Simulation summary

Pt3Bi4Te2 (space group P3), (10-11) surface | RPBE | adsorption energy of CO by RPBE -0.66 eV | adsorption energy of COOH by RPBE -0.34 eV | adsorption energy of CO less that of COOH by RPBE -0.32 eV